Compound; Space group; Case; Theory; Result
CaCdHP; P63mc; ε_biax = -2% in the (0001) plane; GGA-PBEsol; volume 18.0 Å³/atom
Mg5PtAu2; Pbam; -; r2SCAN meta-GGA; "nearest neighbours (Mg–Pt) 2.66 Å; nearest neighbours (Mg–Au) 2.75 Å"